Computed values

crystal, space group, method, result
Y2Ag3SbSe6, C2/m, DFT-r2SCAN, elastic constant C11 78.8 GPa; elastic constant C12 45.7 GPa; elastic constant C13 58.5 GPa; elastic constant C22 109 GPa; elastic constant C23 46.4 GPa; elastic constant C33 79.5 GPa
Ag3SnTe4, I-42m, r2SCAN+rVV10, elastic constant C11 52.7 GPa; elastic constant C12 42.6 GPa; elastic constant C13 43.8 GPa; elastic constant C33 54.7 GPa; elastic constant C44 13.8 GPa; elastic constant C66 12.5 GPa
Sc3MgNi4, R-3m, DFT-r2SCAN, elastic constant C11 180 GPa; elastic constant C12 79.0 GPa; elastic constant C13 74.5 GPa; elastic constant C33 184 GPa; elastic constant C44 41.8 GPa; elastic constant C14 -7.2 GPa
La4Cu2Ag5, P2/m, DFT-r2SCAN, elastic constant C11 77.8 GPa; elastic constant C12 47.1 GPa; elastic constant C13 52.9 GPa; elastic constant C22 74.0 GPa; elastic constant C23 54.9 GPa; elastic constant C33 68.7 GPa
Ti3PdN, I4/mcm, DFT-r2SCAN, elastic constant C11 302 GPa; elastic constant C12 131 GPa; elastic constant C13 136 GPa; elastic constant C33 354 GPa; elastic constant C44 83.9 GPa; elastic constant C66 129 GPa
Y2CuGe2O8, Cm, DFT-r2SCAN, elastic constant C44 59.9 GPa; elastic constant C55 64.4 GPa; elastic constant C66 23.4 GPa; elastic constant C15 -16.5 GPa; elastic constant C25 -2.4 GPa; elastic constant C35 -46.0 GPa
Sc6TiIn5, Cmmm, DFT-r2SCAN, elastic constant C44 64.5 GPa; elastic constant C55 67.7 GPa; elastic constant C66 15.7 GPa
Pd8P2Te, C2/m, DFT-r2SCAN, elastic constant C11 171 GPa; elastic constant C12 121 GPa; elastic constant C13 117 GPa; elastic constant C22 182 GPa; elastic constant C23 131 GPa; elastic constant C33 201 GPa
Ca2Ag2In, P4/mbm, DFT-r2SCAN, elastic constant C11 61.9 GPa; elastic constant C12 39.8 GPa; elastic constant C13 39.4 GPa; elastic constant C33 50.3 GPa; elastic constant C44 25.9 GPa; elastic constant C66 23.6 GPa
Ni5Te4, I4/m, DFT-r2SCAN, elastic constant C16 -2.4 GPa
wilkmanite (Ni3Se4), C2/m, DFT-r2SCAN, elastic constant C11 112 GPa; elastic constant C12 64.4 GPa; elastic constant C13 46.7 GPa; elastic constant C22 162 GPa; elastic constant C23 55.6 GPa; elastic constant C33 145 GPa
TbMgNi, Cmcm, DFT-r2SCAN, elastic constant C44 44.8 GPa; elastic constant C55 46.3 GPa; elastic constant C66 30.2 GPa
mercury(I) sulfate, P2/c, r2SCAN+rVV10, elastic constant C44 29.2 GPa; elastic constant C55 15.2 GPa; elastic constant C66 10.5 GPa; elastic constant C15 -16.5 GPa; elastic constant C25 -1.3 GPa; elastic constant C35 -1.7 GPa
Ti2Ni9Si, P4/mmm, DFT-r2SCAN, elastic constant C11 325 GPa; elastic constant C12 165 GPa; elastic constant C13 174 GPa; elastic constant C33 319 GPa; elastic constant C44 147 GPa; elastic constant C66 138 GPa
Y3RuGa3Sn2, P-62m, DFT-r2SCAN, elastic constant C11 113 GPa; elastic constant C12 50.2 GPa; elastic constant C13 55.0 GPa; elastic constant C33 166 GPa; elastic constant C44 67.5 GPa
Hf3In5, Cmmm, DFT-r2SCAN, elastic constant C44 63.5 GPa; elastic constant C55 68.8 GPa; elastic constant C66 43.3 GPa